Simulation summary

Cu2MnSbS4 (space group I-42m, #121) by DFT-r2SCAN (remark: has imaginary modes; without LO-TO splitting) → highest optical phonon frequency at Γ 299 1/cm
Sr2FePtO6 (space group P2_1/c, #14) by r2SCAN+U → vibrational Helmholtz energy A_vib at 50 K 55 meV per atom, vibrational Helmholtz energy A_vib at 100 K 53 meV per atom, vibrational Helmholtz energy A_vib at 200 K 42 meV per atom, vibrational Helmholtz energy A_vib at 298 K 22 meV per atom, vibrational Helmholtz energy A_vib at 600 K -78 meV per atom, vibrational Helmholtz energy A_vib at 1000 K -266 meV per atom
Sc5SeS5 (space group C2/m, #12) by DFT-r2SCAN → width of the hyperbolic region 0.00 eV, interband ε_2 averaged over 800–2500 nm 11
Cu2ZnSiTe2S2 (space group Fmm2, #42) by DFT-r2SCAN → formation enthalpy -0.38 eV/atom
MnCo2 (space group Fd-3m, #227) by DFT-r2SCAN → σ_abs/V for a small spherical nanoparticle in water at λ = 400–700 nm 14 μm²/μm³, σ_abs/V for a small spherical nanoparticle in water at λ = 700–1350 nm 5.3 μm²/μm³
Ba3Bi4O12 (space group Im-3m) by DFT-r2SCAN → elastic constant C11 251 GPa, elastic constant C12 57.2 GPa, elastic constant C44 61.4 GPa
CrZrSe4 (space group P2/m, #10) by r2SCAN+rVV10 → elastic constant C46 4.7 GPa
Sn3STe2 (space group Cm) by DFT-r2SCAN → formation enthalpy -0.30 eV/atom
La2OS2 (space group P21/c) by DFT-HSE06 → high-frequency relative permittivity 5.42, refractive index 2.33, n_max − n_min 0.064, sub-gap reflectivity R 0.159, electronic polarisability 16.2 Å³ per formula unit
Aurivillius-phase CaBi2Ta2O9 (space group Cmc2_1, #36), p-type carriers by r2SCAN + spin-orbit coupling (remark: The holes are so heavy that they may hop rather than move in bands, which the calculation assumes) → Seebeck coefficient α for a doping density of 1e+18/cm³ at 600 K 812 uV/K, Seebeck coefficient α for a doping density of 1e+19/cm³ at 600 K 614 uV/K, Seebeck coefficient α for a doping density of 1e+20/cm³ at 600 K 416 uV/K, Seebeck coefficient α for a doping density of 1e+21/cm³ at 600 K 219 uV/K
Ca2Rh (space group Fm-3m, #225) by DFT-r2SCAN → highest phonon frequency ω_max 230 1/cm, DOS-weighted average phonon frequency ω_av 124 1/cm, Debye characteristic temperature from the first moment of the phonon spectrum 238 K, maximum phonon gap 0 1/cm, ZPE 23.1 meV per atom, specific heat at constant volume at 298 K 0.395 kJ/(kg K)
ordered Mg0.5Cd0.5Te (space group R3m, #160), Cd_{Te} defect, 3a position with (x, y, z) = (0, 0, 0.88) by r2SCAN+rVV10 with HSE06 band edges → N_unpaired (q = +2) 0.00, N_unpaired (q = +1) 1, N_unpaired (q = 0) 0.00, N_unpaired (q = -1) 1
C13H20O4 (space group C2, #5) by r2SCAN+rVV10 → volume per atom 8.4 Å^3/atom
MgZn2Te3 (space group Cc, #9), Zn_{i} defect, optimal growth conditions for forming the defect by r2SCAN+rVV10 with HSE06 band edges (remark: further charges may be stable) → ΔE_f(q = +2) with the Fermi energy at the VBM -0.42 eV, ΔE_f(q = +1) with the Fermi energy at the VBM 0.86 eV, ΔE_f(q = 0) with the Fermi energy at the VBM 2.02 eV
TiTa2W3 (space group P-3m1) by EAM (force field) → softest optical mode frequency at q = 0 (negative if unstable) 112.5 1/cm
WRu40Si39 (space group I4/m, #87) by DFT-r2SCAN → volume per atom 12.5 Å^3/atom
Fe2Pt3Au (space group P4/mmm) by DFT-r2SCAN → free-carrier plasma frequency 6.67 eV, v_F,rms 6.20 ×10⁵ m/s, λ × ρ_0 8.16 ×10⁻¹⁶ Ω m², min. plasma freq. 5.78 eV, maximum plasma frequency 7.07 eV, electrical resistivity times electron mean free path (ρ·λ) for transport along the best axis 6.77 ×10⁻¹⁶ Ω m²
Mn7Fe (space group P4/mmm, #123) by DFT-r2SCAN → K_0 89 GPa
VCu2Pd (space group I4/mmm, #139) by DFT-PBEsol → N(E) within ~0.4 eV of E_F 0.693 states/eV per atom, arithmetic mean of the Voigt and Reuss shear moduli 70.39 GPa, E_VRH 188.0 GPa, maximum zone-centre vibrational frequency of the computational cell 276.2 1/cm, mixing enthalpy with respect to P4/mmm VCu3 and P4/mmm VPd3 -53.67 meV per atom, ν_VRH 0.336
SrCuSbS3 (space group P21/m) by DFT-r2SCAN → energy separation ΔE to the next valence band 0.13 eV
Mg2InPN4 (space group Pmn2_1, #31), In_{Mg} defect by DFT-HSE06 → transition level ε(+1/0) measured from the VBM 3.17 eV, transition level ε(+1/0) measured down from the CBM 0.05 eV
Co2Pd3 (space group R-3m, #166), neutral V_{Co} defect, 35-atom simulation cell by DFT-r2SCAN (remark: doubtful: the cells may differ in a second way, such as a distortion that only some of them made, so their differences needn't come from the stated change) → N(E) within ~0.4 eV of E_F 0.932 states/eV per atom, spin polarization near E_F -46.85 %
ErBi2O4Br (space group P4/mmm), holes by r2SCAN + spin-orbit coupling → maximum S²σ/τ at 300 K 14 ×10¹⁰ W/(m K² s), maximum S²σ/τ at 600 K 39 ×10¹⁰ W/(m K² s), maximum S²σ/τ at 900 K 57 ×10¹⁰ W/(m K² s)
LiFeF6 (space group P4_2nm, #102) by r2SCAN+U shifted to the HSE06 gap → direct absorption onset at α = 1 μm⁻¹ 4.04 eV, calculated absorption edge offset above E_g 0.36 eV, direct absorption onset at α = 10 μm⁻¹ 4.22 eV, coefficient of direct absorption for 589 nm light 0.00 per μm, ideal solar conversion efficiency of a 0.5 micron thick PV cell without phonon-assisted absorption 0.0 %